First-principles data

With r2SCAN+rVV10, we obtain for ZnMoTeO6 (P21212) an energy above hull of 13 meV/atom, a cohesive energy of 4.74 eV/atom, a density of 5.52 g/cm³ and a formation energy with spin-orbit coupling of -1.706 eV/atom. Experiment gives it a density of 5.412 g/cm³ (orthorhombic, from X-ray cell).
With r2SCAN+U+rVV10, we obtain for trigonal Mn2TlBr6 (P-31m, No. 162) an energy above hull of 55 meV/atom, a density of 4.92 g/cm³ and a formation energy with spin-orbit coupling of -1.007 eV/atom.